Computed values

Compound & Symmetry & Method & Remark & Total spin moment [μB per formula unit] \\
\hline
SnMnLiO$_4$ & Imma, No. 74 & r2SCAN+U & - & 0.00 \\
AuRbS$_2$ & P4/mbm, No. 127 & DFT-r2SCAN & - & 0.00 \\
CdNaP & P4/nmm, No. 129 & DFT-r2SCAN & - & 0.00 \\
Al$_2$SrBa$_2$N$_4$ & Fmmm, No. 69 & DFT-r2SCAN & - & 0.00 \\
CsKNiI4 & P21/m & r2SCAN+U+rVV10 & - & 0.00 \\
Cu$_3$Ge$_2$Sb$_5$ & R$\bar{3}$m, No. 166 & r2SCAN+rVV10 & - & 0.00 \\
GeAs$_4$Se$_7$ & P$\bar{3}$m1, No. 164 & vdW-DF-cx & - & 0.00 \\
strontium gallate (SrGa$_2$O$_4$) & I$\bar{4}$, No. 82 & DFT-HSE06 & - & 0.00 \\
Ti$_2$GeO$_6$ & C2/m, No. 12 & r2SCAN+U & - & 0.00 \\
MgIn10Se10S6 & P2/m & r2SCAN+rVV10 & - & 0.00 \\
K2EuNbO4S & P4/nmm & DFT-r2SCAN & - & 0.00 \\
NdRh2P2 & P4/nmm & PBEsol+SOC & other calculations of this phase find no net moment & 3.15 \\
Na4Cr3FeO8 & C2 & PBE+U & another spin order may be lower & 2.00 \\
Pd$_{18}$Co$_2$La$_3$Si$_6$ & Immm, No. 71 & DFT-r2SCAN & the magnetic order is undecided & 0.00 \\
CsTh4IrSi11 & P-6m2 & DFT-r2SCAN & - & 0.00 \\
Ba3AlN3 & P-1 & DFT-r2SCAN & - & 0.00 \\
NbVO$_4$ & P$\bar{4}$m2, No. 115 & DFT-r2SCAN & another spin order may be lower & 2.00 \\
CuThAsSe & Pnma, No. 62 & DFT-r2SCAN & - & 0.00 \\
CuAmBr6 & C2/m & r2SCAN+rVV10 & - & 4.0 \\
CoTaSi & F$\bar{4}$3m, No. 216 & DFT-r2SCAN & - & 0.00 \\
Li$_2$PdC$_2$O$_6$ & P$\bar{1}$, No. 2 & DFT-HSE06 & - & 0.00 \\
Cu2WS4 & P-42c & DFT-r2SCAN & - & 0.00 \\
Zn$_3$Cd$_2$CuO$_6$ & P3m1, No. 156 & DFT-PBE & another spin order may be lower & 0.68 \\
CuV$_5$B$_6$ & Amm2, No. 38 & DFT-r2SCAN & - & 0.00 \\
RhLiRbF$_6$ & P312, No. 149 & DFT-PBEsol & - & 1.00 \\
Al$_{12}$Co$_{10}$SrLi$_7$ & P4/nmm, No. 129 & DFT-r2SCAN & the magnetic order is undecided & 2.68 \\
NH$_3$SO$_2$ & C2, No. 5 & r2SCAN+D4 & - & 0.00 \\
Hf2ZrFe4Ge4 & Immm & DFT-PBEsol & another spin order may be lower & 5.08 \\
InRuCa$_2$ & Fm$\bar{3}$m, No. 225 & DFT-r2SCAN & - & 0.00 \\
CoAuF8 & C2/m & r2SCAN+U & - & 0.00 \\
KB$_2$F$_7$ & P2$_1$/c, No. 14 & DFT-r2SCAN & - & 0.00 \\
TiRbOSe & Pmm2, No. 25 & DFT-HSE06 & another spin order may be lower & 1.0 \\